Within r2SCAN, rhombohedral calcium uranate is found to have a formation energy from the elements of -3.48 eV atom⁻¹. As measured, CaUO4 (R-3m) has a formation enthalpy of -478.4 kcal/mol (298 K).

WTa2CN2 in P-6m2, #187 was studied in r2SCAN, where its formation energy from the elements equals -0.75 eV atom⁻¹.

Within PBE, NaMoF4 in P2/c is found to have a formation energy from the elements of -2.44 eV atom⁻¹.

Within r2SCAN, GaCuPt2 in Fm-3m, #225 is found to have a formation energy from the elements of -0.46 eV atom⁻¹.